First-principles data

r2SCAN meta-GGA run on K4MgCdSn2 in P-6m2 finished: sunlight absorbed by an opaque piece = 57 %, daylight through a 10 nm film = 25 %, width of hyperbolic range = 0.00 eV, mean interband ε2 from 800 to 2500 nm = 10
r²SCAN+rVV10 run on trigonal YbCd2Sb2 in P-3m1, #164 finished: sunlight absorbed by an opaque piece = 59 %, daylight through a 10 nm film = 30 %, width of hyperbolic range = 0.00 eV, mean interband ε2 from 800 to 2500 nm = 7.5
r2SCAN meta-GGA run on YbZn2As2 in P-3m1 finished: sunlight absorbed by an opaque piece = 65 %, daylight through a 10 nm film = 49 %, width of hyperbolic range = 0.00 eV, mean interband ε2 from 800 to 2500 nm = 7.3
r2SCAN meta-GGA run on RuNbO4 in I41md finished: sunlight absorbed by an opaque piece = 70 %, daylight through a 10 nm film = 54 %, width of hyperbolic range = 0.00 eV, mean interband ε2 from 800 to 2500 nm = 7.6
r2SCAN meta-GGA run on tetragonal LaCoP in I4_1md, #109 finished: sunlight absorbed by an opaque piece = 53 %, daylight through a 10 nm film = 33 %, width of hyperbolic range = 0.00 eV, mean interband ε2 from 800 to 2500 nm = 20
r2SCAN meta-GGA run on monoclinic Ge2SbO6 in C2/c, #15 finished: sunlight absorbed by an opaque piece = 85 %, daylight through a 10 nm film = 97 %, width of hyperbolic range = 0.58 eV, mean interband ε2 from 800 to 2500 nm = 1.9
r2SCAN meta-GGA run on cubic TaCoCuAl in F-43m, #216 finished: sunlight absorbed by an opaque piece = 44 %, daylight through a 10 nm film = 20 %, mean interband ε2 from 800 to 2500 nm = 37
r²SCAN+U run on trigonal SrMnAsO6 in P312, #149 finished: sunlight absorbed by an opaque piece = 82 %, daylight through a 10 nm film = 93 %, width of hyperbolic range = 0.00 eV, mean interband ε2 from 800 to 2500 nm = 6.6
r²SCAN+rVV10 run on tetragonal Ga2BiAs in P-4m2, #115 finished: sunlight absorbed by an opaque piece = 58 %, daylight through a 10 nm film = 33 %, width of hyperbolic range = 0.00 eV, mean interband ε2 from 800 to 2500 nm = 7.9
r²SCAN+rVV10 run on BaHfSe3 in C2221 finished: sunlight absorbed by an opaque piece = 72 %, daylight through a 10 nm film = 65 %, width of hyperbolic range = 0.00 eV, mean interband ε2 from 800 to 2500 nm = 5.1
r2SCAN meta-GGA run on PtO in P42/mmc finished: sunlight absorbed by an opaque piece = 66 %, daylight through a 10 nm film = 49 %, width of hyperbolic range = 0.00 eV, mean interband ε2 from 800 to 2500 nm = 3.2
r²SCAN+rVV10 run on SrZn2Sb2 in Amm2 finished: sunlight absorbed by an opaque piece = 61 %, daylight through a 10 nm film = 32 %, width of hyperbolic range = 0.00 eV, mean interband ε2 from 800 to 2500 nm = 1.6
r2SCAN meta-GGA run on Mn2GeC in P63/mmc finished: sunlight absorbed by an opaque piece = 45 %, daylight through a 10 nm film = 19 %, width of hyperbolic range = 0.00 eV, mean interband ε2 from 800 to 2500 nm = 32